Task: estimate the DFT (r2SCAN) result for NaNi3AlO5 in P2_1/m.
Answer: largest atomic magnetic moment 1.60 μ_B, μ0M 0.00 T and E(lowest non-FM order) − E(FM) -113 meV per magnetic atom

Task: estimate the DFT-PBE result for ScInN2 in P4/mmm.
Answer: lowest q = 0 optical phonon frequency ν_opt (minus sign if imaginary) 148.0 cm-1

Q: What does DFT (r2SCAN) give for BaAg2Cu2S3 in Cmcm?
A: The atomic volume is 20.0 Å³ per atom.

Task: estimate the r²SCAN+rVV10 result for KI5O13 in P1.
Answer: formation enthalpy -0.47 eV per atom

Q: What does r²SCAN+rVV10 give for InTh2Te6 in Immm?
A: The mass density is 7.03 g/cm^3, the formation energy with respect to competing phases is 51 meV atom⁻¹, the atomization energy per atom is 4.43 eV per atom and the electronic DOS g(EF) is 0.09 per eV per atom.

Task: estimate the DFT (r2SCAN) result for Rh5B2 in C2/c.
Answer: atomic volume 11.7 Å³ per atom

Task: estimate the DFT (r2SCAN) result for CsAgSe in P4/nmm.
Answer: formation enthalpy -0.78 eV per atom

Q: What does DFT (r2SCAN) give for KZrTiF7 in Cmcm?
A: The largest atomic magnetic moment is 1.31 μ_B, the μ0M is 0.00 T and the E(lowest non-FM order) − E(FM) is -6 meV per magnetic atom.

Task: estimate the VASP (PBEsol with hybrid band edges) result for aluminum-doped 4H-SiC with a doping concentration of 10^20.4 cm⁻³, annealed at 1200 °C after growth at 2200 °C, an anion share of 0.5 and a hydrogen pressure of 10^−1 bar (remark: hydrogen from H2 or its compound with the anion, whichever gives it the lower chemical potential; in holes, at the solubility limit).
Answer: log10 of the doping limit in cm⁻³ 17.60

Q: What does DFT (r2SCAN) give for Ba3InSb3 in C2/m (gap: own, wavelength: 589, thickness: 500)?
A: The calculated blueshift of the optical absorption onset from the electronic band gap is 0.27 eV and the calculated Kane energy EP of the lowest direct interband transition is 0.00 eV.

Task: estimate the a calculation of effective masses (r²SCAN on HSE06+D3's structure, without spin-orbit coupling) result for SrCdSbBr in P-3m1.
Answer: largest principal effective mass of holes 46.67 m₀, VB1–VB2 splitting at the VBM 0.00 eV, minimum energy separation to the next conduction band for states near the CBM 0.90 eV and closest approach in energy of the top valence band to the next lower band around the VBM 0.00 eV

Task: estimate the DFT (r2SCAN) result for orthorhombic perovskite TbRhO3.
Answer: mass density 8.98 g/cm^3 and formation energy with respect to competing phases -57 meV atom⁻¹

Q: What does DFT-PBE give for trirutile iron(II) tantalate?
A: The magnetic moment per atom is 0.00 μ_B/atom.

Task: estimate the DFT-PBEsol result for AlBNP in P3m1 (+0.5% uniaxial strain along [11-20]).
Answer: average transverse strain -0.085 %

Q: What does the Bethe-Salpeter equation (on r²SCAN's bands) give for Rb2GeOS2 in C2/m?
A: The total oscillator strength f_tot of the first bright exciton is 0.15 per nm³, the E(S1) − E(T1) is 465.1 meV, the f_osc (first bright exciton, optimal polarization) is 0.5 per nm³, the Eb^BSE (lowest singlet exciton) is 0.990 eV, the energy separation from S1 to the first bright excitonic state is 0.000 meV and the E(first non-dark singlet) − E(S1) is 0.000 meV.

Task: estimate the DFT-PBEsol result for InAl2N3 in P3m1.
Answer: isotropic shear modulus μ (Hill approximation) 85.22 GPa, VRH Young's modulus 219.6 GPa, elastic modulus C11 306.9 GPa, elastic modulus C12 107.2 GPa and elastic modulus C13 88.24 GPa